{"formula": "Al3BN2As2", "sg": "P3m1", "xc": "GGA-PBEsol", "V/N [Å³ per atom]": 14.0}
{"formula": "AcPt2Pb", "sg": "Pmma", "xc": "r²SCAN", "ħω_p (intraband, unscreened) [eV]": 3.99, "minimum unscreened plasma energy over polarizations [eV]": 2.60, "lowest-energy plasmon [eV]": 12.25, "plasmonic figure of merit −ε′/ε″ at 633 nm": 0.16, "solar-weighted absorptance of an optically thick sample [%]": 43, "visible transmittance T_vis at a film thickness of 10 nm [%]": 27}
{"formula": "DyAl3(BO3)4", "sg": "R32", "xc": "r²SCAN", "bulk modulus [GPa]": 207}
{"formula": "Hf3Zr2S6Se4", "sg": "P3m1", "case": "neutral Hf vacancy (next to 6 Se), 45-atom cell", "xc": "DD-PBE0", "remark": "doubtful: the moment doesn't fit the electron count, so bands are partly filled on this k-mesh", "calculated gap between the highest occupied and lowest unoccupied levels [eV]": 0.000, "total spin moment per cell [μ_B]": 1.5, "largest local spin magnetic moment μ_spin [μ_B]": 0.192}
{"formula": "Sr-Co-Ni compound SrCoNi2", "sg": "R-3m", "xc": "r²SCAN", "hyperbolic window width [eV]": 0.00, "interband ε2 averaged over 800–2500 nm": 21}
{"formula": "rubidium silver neptunium chloride RbAgNpCl6", "sg": "P-31c", "xc": "r2SCAN+U", "depth of the other spin channel's band edge below the valence band maximum [eV]": 0.11, "energy of the other spin channel's band edge above the conduction band minimum [eV]": 0.68}
{"formula": "LaNdAcMnPO3Te", "sg": "R-3m", "xc": "HSE", "remark": "4f moments left out", "maximum on-site magnetic moment [μ_B]": 4.22, "magnetisation μ0M [T]": 0.00, "energy of the lowest non-ferromagnetic order relative to the ferromagnetic state [meV per magnetic atom]": -231}
{"formula": "nickel telluride Ni2Te3", "sg": "R-3m", "xc": "r2SCAN+rVV10", "ħω_p (intraband, unscreened) [eV]": 4.03, "minimum unscreened plasma energy over polarizations [eV]": 2.88, "lowest-energy plasmon [eV]": 18.19, "plasmonic figure of merit −ε′/ε″ at 633 nm": 0.62, "solar-weighted absorptance of an optically thick sample [%]": 34, "visible transmittance T_vis at a film thickness of 10 nm [%]": 28}